MoReSe4 (Cm)
functional: optB88-vdW
conventional cell volume: 256.5 Å³
number of formula units Z: 2

HfNbCN (R3m)
functional: r2SCAN
unit cell volume (hexagonal axes, Z = 3): 137.7 Å³